Q: What does GGA-PBEsol give for ordered Al0.75In0.25N (Pm-3m, #221)?
A: The cell volume (8 atoms) is 76.89 Å³.

Q: What does PBE+D3(BJ) give for Ba3PBi (P-6m2)?
A: The cell volume is 241.9 Å³ and the number of formula units Z is 1.

Task: estimate the r2SCAN+U+rVV10 result for cesium iron indium chloride (CsFeInCl6) (C2, #5).
Answer: cell volume (Z = 2) 566.3 Å³

Task: estimate the r2SCAN meta-GGA result for intermetallic Sc2CoPt3Ag2 (Fmmm, #69).
Answer: cell volume 509.1 Å³ and number of atoms in the cell 32